{"compound": "hexagonal YIn2N3", "space_group": "P6_3/mcm", "method": "r2SCAN meta-GGA", "total magnetic moment [μB per formula unit]": 0.00}
{"compound": "CsCuPaTe3", "space_group": "Cmcm", "method": "r2SCAN+rVV10", "net moment per formula unit [μB]": 0.00}
{"compound": "tetragonal Fe7Co5PtNi", "space_group": "P4mm", "method": "r2SCAN meta-GGA", "remark": "another spin order may be lower", "net moment per formula unit [μB]": 30.71}
{"compound": "tetragonal Sc2RuFeO6", "space_group": "P4/mmm", "method": "GGA-PBEsol", "remark": "another spin order may be lower", "magnetic moment per formula unit [μB]": 3.18}
{"compound": "Zr3VTe8", "space_group": "R-3m", "method": "DFT-LDA", "remark": "another spin order may be lower", "total magnetic moment [μB/formula unit]": 1.46}
{"compound": "triclinic NiP2O6", "space_group": "P-1", "method": "vdW-DF-C09", "remark": "another spin order may be lower", "total magnetic moment [μB/formula unit]": 2.00}
{"compound": "hexagonal Zr5Si3N", "space_group": "P6_3/mcm", "method": "r2SCAN meta-GGA", "magnetic moment [μB per formula unit]": 0.00}
{"compound": "Ag3Mo2F20", "space_group": "P4/m", "method": "r2SCAN+U", "total spin moment per formula unit [μB]": 0.00}
{"compound": "Tl3Mn4F13", "space_group": "I4/mmm", "method": "r2SCAN meta-GGA", "net moment per formula unit [μB]": 0.00}
{"compound": "Ti3Mn8Sn5", "space_group": "Pm-3m", "method": "r2SCAN meta-GGA", "net magnetic moment [μB per formula unit]": 23.42}
{"compound": "rhombohedral Na2Co(CO3)2", "space_group": "R-3", "method": "r2SCAN+rVV10", "magnetic moment [μB/formula unit]": 0.00}
{"compound": "hexagonal TmZnAl", "space_group": "P6_3/mmc", "method": "GGA-PBEsol", "remark": "other calculations of this phase find no net moment", "M_tot per f.u. [μ_B]": 1.34}
{"compound": "monoclinic Na3AlTe3", "space_group": "P2_1/c", "method": "r2SCAN+rVV10", "total spin moment [μB per formula unit]": 0.00}
{"compound": "Li2Mn3CuP3", "space_group": "P-4m2", "method": "r2SCAN meta-GGA", "total magnetic moment [μB per formula unit]": 0.00}
{"compound": "La2WO6", "space_group": "P212121", "method": "HSE06 hybrid DFT", "magnetic moment per formula unit [μB]": 0.00}
{"compound": "trigonal Ta2NbCr3N6", "space_group": "P31m", "method": "SCAN", "remark": "another spin order may be lower", "magnetic moment [μB/formula unit]": 4.61}